DFT results

r2SCAN, intrinsic part, bands filled at 300 K predicts that Pd2 Pt1 [#164] has a SHC for spin along the spin-current direction (r2SCAN) of 370 ħ/e S/cm and a σSH (r2SCAN) of 1379 ħ/e S/cm.